DFT-r2SCAN predicts that MgRh4Ga3 (R-3m) has a maximum phonon energy of 42 meV. DFT-r2SCAN predicts that Nb6RuIn (Pm-3) has a maximum phonon energy of 34 meV. DFT-r2SCAN predicts that SmRhSn (P-62m) has a maximum phonon energy of 24 meV. DFT-r2SCAN gives C1 Mo2 (No. 166) a maximum phonon energy of 86 meV. PBEsol+SOC predicts that HfAg (P4/nmm) has a maximum phonon energy of 21 meV.